Computed values

Within r2SCAN+rVV10, Bi4As2Se3 (space group P-3m1, #164) is found to have an effective mass of electrons in the (001) plane of 0.092 mₑ and an electron mass parallel to the c-axis of 3.4 mₑ.
HgZnNi2F8 (space group Cmmm) was studied in r2SCAN+U, where its electron effective mass along b equals 0.51 mₑ, its electron mass parallel to the c-axis equals 0.54 mₑ and its electron mass parallel to the a-axis equals 0.59 mₑ.
Within r²SCAN, CaLa2ZrO6 (space group R3, #146) is found to have an effective mass of electrons in the (001) plane of 9.2 mₑ and an electron mass parallel to the c-axis of 8.0 mₑ.
Within r2SCAN+rVV10, C20H20Cl2MnN4O2 (space group P-1, #2) is found to have an electron effective mass at 21° from [1−1−1] of 7.8 mₑ, an electron effective mass at 17° from [111] of 11 mₑ and an electron effective mass at 10° from [01−1] of 40 mₑ.
MgNpO4 (space group Cmmm, #65) was studied in r²SCAN, where its electron mass parallel to the c-axis equals 1.6 mₑ, its electron effective mass along b equals 21 mₑ and its electron mass parallel to the a-axis equals 21 mₑ.
Na2AlCrF8 (space group Cmmm, #65) was studied in r2SCAN+U, where its electron mass parallel to the c-axis equals 2.1 mₑ.
BiSb3S6 (space group P21/m) was studied in r2SCAN+rVV10, where its electron effective mass along b equals 0.24 mₑ, its electron effective mass me* at 3° from c equals 0.35 mₑ and its electron effective mass at 3° from the normal to the bc plane equals 2.2 mₑ.
Bi2AuPuO8 (space group P-1) was studied in r²SCAN, where its electron effective mass at 4° from [10−1] equals 1.1 mₑ, its electron effective mass at 21° from [1−11] equals 2.3 mₑ and its electron effective mass at 24° from [110] equals 2.9 mₑ.
Li4FeHfO6 (space group C2, #5) was studied in r2SCAN+U, where its electron effective mass along b equals 3.1 mₑ, its electron effective mass me* at 7° from c equals 3.6 mₑ and its electron effective mass at 7° from the normal to the bc plane equals 8.7 mₑ.
Cs4RbK3Br8 (space group R-3m) was studied in r2SCAN+rVV10, where its effective mass of electrons in the (001) plane equals 0.39 mₑ and its electron mass parallel to the c-axis equals 0.40 mₑ.
HfNF (space group Pmmn, #59) was studied in r2SCAN+rVV10, where its electron effective mass along b equals 0.34 mₑ, its electron mass parallel to the a-axis equals 0.99 mₑ and its electron mass parallel to the c-axis equals 38 mₑ.
RbMnAsO (space group Pmc21, #26) was studied in r²SCAN, where its electron mass parallel to the c-axis equals 0.21 mₑ, its electron mass parallel to the a-axis equals 2.1 mₑ and its electron effective mass along b equals 3.7 mₑ.
Within r2SCAN+rVV10, InSe3 (space group P1, #1) is found to have an effective electron mass at 5° to the ab-plane normal of 0.36 mₑ, an electron effective mass at 26° from the a axis of 0.49 mₑ and an electron effective mass at 4° from [1−10] of 0.64 mₑ.
Within r²SCAN, GaAl2(PO4)3 (space group C2, #5) is found to have an electron effective mass at 2° from the a axis of 0.54 mₑ, an electron effective mass along b of 0.62 mₑ and an effective electron mass at 2° to the ab-plane normal of 0.72 mₑ.
C8H12N2O3 (space group P21, #4) was studied in r2SCAN+rVV10, where its electron effective mass at 4° from the normal to the bc plane equals 3.1 mₑ, its electron effective mass me* at 4° from c equals 6.2 mₑ and its electron effective mass along b equals 8.9 mₑ.
C16H28N2O5 (space group P1, #1) was studied in r2SCAN+rVV10, where its electron effective mass at 26° from the a axis equals 6.2 mₑ, its electron effective mass at 16° from [110] equals 21 mₑ and its electron effective mass me* at 6° from c equals 32 mₑ.
Within r²SCAN, Li2TaNbO6 (space group R3) is found to have an effective mass of electrons in the (001) plane of 2.5 mₑ and an electron mass parallel to the c-axis of 1.2 mₑ.
Within r2SCAN+rVV10, UO2(SeO3) (space group P21/m) is found to have an electron mass parallel to the a-axis of 20 mₑ and an electron effective mass along b of 43 mₑ.
YTeBr (space group Pmmn, #59) was studied in r2SCAN+rVV10, where its electron effective mass along b equals 0.79 mₑ, its electron mass parallel to the a-axis equals 0.89 mₑ and its electron mass parallel to the c-axis equals 1.5 mₑ.
Ac2NiNpO8 (space group P-1, #2) was studied in r2SCAN+U, where its electron mass parallel to the a-axis equals 8.9 mₑ.
Within r2SCAN+rVV10, K2Sc2TeS6 (space group C2/m, #12) is found to have an electron effective mass along b of 2.5 mₑ, an electron effective mass at 13° from the a axis of 3.8 mₑ and an effective electron mass at 13° to the ab-plane normal of 7.5 mₑ.
Within r²SCAN, Gd2(C2O4)(HPO3)2·4H2O (space group P-1, #2) is found to have an electron effective mass at 4° from [011] of 9.3 mₑ and an electron effective mass at 5° from the normal to the bc plane of 19 mₑ.
Ba3MgRe2O9 (space group P-3m1, #164) was studied in r²SCAN, where its effective mass of electrons in the (001) plane equals 1.2 mₑ and its electron mass parallel to the c-axis equals 2.0 mₑ.
Na4Cd3(CO3)4(OH)2 (space group P21/c) was studied in r2SCAN+rVV10, where its effective electron mass at 3° to the ab-plane normal equals 0.54 mₑ, its electron effective mass along b equals 0.64 mₑ and its electron effective mass at 3° from the a axis equals 0.94 mₑ.